We ran r2SCAN+rVV10 on NaAg2HfF8 (space group P2/m) and found that its nearest neighbours (Hf–F) is 1.99 Å, its nearest neighbours (Ag–F) is 2.16 Å and its nearest neighbours (Na–F) is 2.18 Å.

When Th2U2N7 (space group Fd-3m, no. 227) is calculated with r2SCAN, the nearest neighbours (U–N) is 2.16 Å and the nearest neighbours (Th–N) is 2.37 Å.

We ran r2SCAN on CaPt3P (space group I4mm, no. 107) and found that its nearest neighbours (Pt–P) is 2.21 Å and its nearest neighbours (Ca–Pt) is 2.96 Å.

When CoMn2TiO6 (space group R3) is calculated with r2SCAN+U, the nearest neighbours (Mn–O) is 1.90 Å, the nearest neighbours (Ti–O) is 1.90 Å and the nearest neighbours (Co–O) is 2.03 Å.

When U3Ni2P4 (space group C2/m, no. 12) is calculated with r2SCAN, the nearest neighbours (Ni–P) is 2.25 Å and the nearest neighbours (U–P) is 2.73 Å.

We ran r2SCAN on Sr4Zr4O11 (space group Pm) and found that its nearest neighbours (Zr–O) is 2.07 Å and its nearest neighbours (Sr–O) is 2.50 Å.

When VRh3In2 (space group P4/mmm, no. 123) is calculated with r2SCAN, the nearest neighbours (V–Rh) is 2.61 Å and the nearest neighbours (Rh–In) is 2.78 Å.

When NaPu(HF2)2F2 (space group P2_1/c, no. 14) is calculated with r2SCAN, the nearest neighbours (H–F) is 1.12 Å, the nearest neighbours (Na–F) is 2.29 Å and the nearest neighbours (Pu–F) is 2.32 Å.

We ran r2SCAN on TlCmW2O8 (space group C2/c, no. 15) and found that its nearest neighbours (W–O) is 1.78 Å, its nearest neighbours (Cm–O) is 2.36 Å and its nearest neighbours (Tl–O) is 2.84 Å.

When InSn2VCl8 (space group P-1, no. 2) is calculated with r2SCAN+U+rVV10, the nearest neighbours (V–Cl) is 2.35 Å, the nearest neighbours (Sn–Cl) is 2.61 Å and the nearest neighbours (In–Cl) is 3.08 Å.

We ran r2SCAN on W2Fe5AlB2 (space group P4/mbm, no. 127) and found that its nearest neighbours (Fe–B) is 2.02 Å, its nearest neighbours (Fe–Al) is 2.42 Å and its nearest neighbours (W–B) is 2.44 Å.

We ran r2SCAN+rVV10 on U2O2IBr (space group P4mm, no. 99) and found that its nearest neighbours (U–O) is 2.36 Å, its nearest neighbours (U–Br) is 3.20 Å and its nearest neighbours (U–I) is 3.36 Å.